crystal & symmetry & method & remark & ΔE_mix vs. P-62m TaC and P-62m NbC [meV atom⁻¹] \\
\hline
hexagonal Ta5NbC6 (tantalum niobium carbide) & P-62m, hexagonal & PBEsol & doubtful: the cell and its end members may not have kept one structure & -13.56 \\